Simulation summary

* CrCuO4 in No. 63: spin-polarised G₀W₀@r²SCAN (with r²SCAN+U's spin-orbit coupling added) CBM spin splitting (G0W0+SOC, r²SCAN starting point) 0.00 eV, spin–orbit-corrected G₀W₀(r²SCAN) bandgap 2.01 eV, r2SCAN+G0W0+SOC separation between the conduction band edge and the lowest unoccupied d state 0.00 eV